First-principles data

Task: estimate the DFT (r2SCAN) result for LiAlSnSe4 (space group Imma).
Answer: cell volume 647.6 Å³ and number of formula units Z 4

Task: estimate the GFN1-xTB (tight binding) result for InAl2P3 (space group No. 156).
Answer: unit cell volume (6 atoms) 138.6 Å³

Q: What does AM05 give for Ba2HfS4 (space group I4/mmm)?
A: The volume of the conventional unit cell (14 atoms) is 379.1 Å³.

Task: estimate the r²SCAN+rVV10 result for Bi3OTe3 (space group No. 176).
Answer: cell volume V 453.7 Å³, number of atoms in the cell 14 and volume per atom 32.41 Å³